DFT results

Within r²SCAN, Ba4 F1 Mn2 O11 Ta2 (No. 131) is found to have a maximum altermagnetic spin splitting of 0.25 eV, an average AM spin splitting of 0.091 eV and an altermagnetic (AM) stabilisation energy ΔE = min(E_non-AM) − min(EAM) of 5.9 meV per magnetic atom. Fe2O(PO4) (C2/c) was studied in r2SCAN+U, where its maximum altermagnetic spin splitting equals 0.55 eV, its average AM spin splitting equals 0.194 eV and its altermagnetic (AM) stabilisation energy ΔE = min(E_non-AM) − min(EAM) equals 27.6 meV per magnetic atom. Co2 Cu1 H1 K2 S4 (No. 39) was studied in r²SCAN, where its maximum altermagnetic spin splitting equals 0.19 eV, its average AM spin splitting equals 0.049 eV and its altermagnetic (AM) stabilisation energy ΔE = min(E_non-AM) − min(EAM) equals 0.9 meV per magnetic atom.